Computed values

Q: What does r²SCAN give for SnGe8Si3 (space group P3m1, no. 156)?
A: The formation energy is 0.1 eV/atom.

Q: What does r²SCAN give for amorphous As29Ge22Sb10Te39 (remark: a learned potential made the glass)?
A: The static dielectric constant is 25.298.